Calculated properties

formula, symmetry, case, theory, remark, result, expt.
Dy(HCO2)3, "R3m, no. 160", -, r2SCAN, -, volume 9.4 Å³ per atom, -
CdCu2O3, "Cmmm, no. 65", -, PBEsol, without LO-TO splitting, highest zone-center phonon frequency 614 cm⁻¹, -
Cs3LaY2Se6, "C2/m, no. 12", -, r2SCAN+rVV10, -, calculated band gap 2.26 eV, -
C5H5AgClN3O3, "P21212, no. 18", -, HSE06, -, calculated band gap 3.72 eV, -
Sc4SbTe3, "I4/mmm, no. 139", -, r2SCAN, -, resistivity at 300 K (a) 32 μΩ cm; resistivity at 300 K (c) 70 μΩ cm, -
Tb3Cr4Ni9C2, P6/mmm, -, PBE, 4f levels left out, "calculated gap between filled and empty bands at the mesh's k-points, which can be wider than the band gap (0 if under 0.1 eV) 0.00 eV", -
WO3, P4/nmm, (001) surface, r2SCAN, the crystal distorts in a learned potential, surface semilocal ionisation energy 7.86 eV; surface semilocal electron affinity 6.92 eV, WO3 (P21/c): surface electron affinity 6.4 eV
ZrTi2CdC2, "P63/mmc, no. 194", -, r2SCAN, -, bulk modulus 138 GPa, -